Computed values

Ba2SiP2 (P2_1/c, No. 14)
functional: r²SCAN+rVV10
volume of the conventional unit cell (Z = 4): 577.0 Å³

AgNiZr2F11 (C2/m, No. 12)
functional: PBE+U
conventional cell volume (Z = 2): 453.9 Å³